Computed values

compound	space group	functional	states at the Fermi level per eV per atom of its element (Y 4d)	states at the Fermi level per eV per atom of its element (Ag 4d)	states at the Fermi level per eV per atom of its element (Al 3p)
Y6AgAl2	Immm	r2SCAN	0.64	0.067	0.39